DFT results

CaEr2S4 (space group Pnma)
functional: r2SCAN
elastic stiffness C44: 21.9 GPa
elastic stiffness C55: 37.2 GPa
elastic stiffness C66: 45.5 GPa

Ge (germanium), O-N pair (O$_\text{i}$–N$_\text{Ge}$)
functional: HSE06
(+1/0) level relative to the valence band maximum: 0.22 eV
(+1/0) level's depth below the conduction band minimum: 0.53 eV
(0/-1) level relative to the valence band maximum: 0.35 eV
(0/-1) level's depth below the conduction band minimum: 0.39 eV

Zr$_{3}$NiRhPdAl$_{3}$ (space group P$\bar{6}$)
functional: r2SCAN
Zr 4d PDOS at E$_{F}$ (states/eV/Zr atom): 0.52
Ni 3d PDOS at E$_{F}$ (states/eV/Ni atom): 0.28
Rh 4d PDOS at E$_{F}$ (states/eV/Rh atom): 0.27
Pd 4d PDOS at E$_{F}$ (states/eV/Pd atom): 0.15
Al 3p PDOS at E$_{F}$ (states/eV/Al atom): 0.26

Sr$_{2}$ZnP$_{2}$ (space group Cmc2$_{1}$), P-on-Zn antisite defect (P$_\text{Zn}$), at the allowed chemical potentials that minimize its formation energy
functional: r2SCAN+rVV10 with HSE06 band edges
remark: further charges may be stable
midgap formation energy: 1.66 eV

CdZnSe$_{2}$ (space group Pmn2$_{1}$)
functional: HSE06+SOC
Seebeck coefficient α at 900 K without doping: -755 uV/K

Ti$_{2}$PtNiAl$_{2}$ (space group P$\bar{6}$m2), neutral Ti-on-Pt antisite defect (Ti$_\text{Pt}$), vs. pure elements, 36 atoms/cell
functional: r2SCAN+SOC
remark: doubtful
E$_{form}$: 2.22 eV

Ca$_{6}$HfO$_{8}$ (space group Fm$\bar{3}$m)
functional: r2SCAN
mean linear CTE at 300 K: 11.1 10⁻⁶/K
linear thermal expansivity α averaged over the range 300–1000 K: 12.4 10⁻⁶/K
direction-averaged linear thermal expansivity at 300 K from a full quasi-harmonic calculation: 11.6 10⁻⁶/K
Grüneisen parameter γ at 300 K: 1.50
(∂P/∂T)_V at 300 K: 3.5 MPa/K
zero-point lattice expansion ΔV/V: 0.80 % of volume

amorphous Sn65In20W15 oxide
functional: r2SCAN+rVV10
remark: a learned potential made the glass
harmonic vibrational heat capacity per unit mass at 500 K: 0.421 J/g·K
harmonic vibrational heat capacity per unit mass at 600 K: 0.435 J/g·K

SrCa$_{3}$MgIn$_{3}$ (space group R$\bar{3}$m), R$\bar{3}$m ordering, 50% unlike pairs
functional: HSE06
remark: doubtful: it includes the strain energy of another functional's geometry
ΔH$_{f}$: -0.39 eV per atom

Rh2GeP (space group P21/c)
functional: r2SCAN
reflectivity for light of wavelength 450 nm: 49 %
reflectivity for light of wavelength 550 nm: 52 %
reflectivity for light of wavelength 633 nm: 52 %
reflectivity for light of wavelength 650 nm: 52 %

Ge$_{5}$Te$_{4}$Se (space group I4/mmm)
functional: HSE06+SOC
undoped electrical conductivity over relaxation time at 600 K: 0.99 ×10¹⁸ per Ω m s
undoped electrical conductivity over relaxation time at 900 K: 4.8 ×10¹⁸ per Ω m s

Dy$_{2}$Al$_{3}$Si$_{2}$(001) slab (space group C2/m), outermost layer a half layer of Al, subsurface Al and Dy
functional: r2SCAN
isotropic part of the surface stress tensor (positive for tension): 0.3 N/m